Within r2SCAN+D3(BJ), BaYSe2F (P4/mmm, No. 123) is found to have a unit cell volume of 134.2 Å³ and a number of atoms in the cell of 5.
Within r2SCAN+SOC, Mg3PtAu2 (P4/mmm, No. 123) is found to have a volume of the unit cell (6 atoms) of 100.1 Å³.